First-principles data

* Sr2CrMoO6 in I4/m: r2SCAN net moment per formula unit 2.0 μB
* α-HgI2 in P42/nmc: r2SCAN+rVV10 net moment per formula unit 0.00 μB
* Pt2Ti13N12 in No. 139: r2SCAN net moment per formula unit 0.00 μB
* NiZn3 in No. 8: r2SCAN net moment per formula unit 0.00 μB
* Mn2NiAl3 in No. 123: PBEsol (remark: other calculations of this phase find no net moment) net moment per formula unit 4.20 μB
* CeCdV2O8 in No. 119: r2SCAN+U net moment per formula unit 0.00 μB
* VAsF in Cmmm: LDA+U (remark: not the ground state) net moment per formula unit 2.28 μB
* pyrochlore Lu2V2O7 in No. 227: r2SCAN net moment per formula unit 2.00 μB